DFT results

When TiSi2-type RuAl2 is calculated with AFQMC on cohesion (against r2SCAN), the AFQMC correction to the cohesive energy is 0.19 eV per atom. When Al1 Cu1 Ge1 Se4 (I-4) is calculated with AFQMC on cohesion (against r2SCAN+rVV10), the AFQMC correction to the cohesive energy is -0.11 eV per atom. When ilmenite-type ZnGeO3 (R-3) is calculated with AFQMC on cohesion (against r2SCAN), the AFQMC correction to the cohesive energy is 0.02 eV per atom.